First-principles data

Crystal & Space group & Theory & Average nearest-neighbor distance at the 12-coordinate Pd site [Å] \\
\hline
Pd4Co3Fe2 & C2/m & PBEsol & 2.625 \\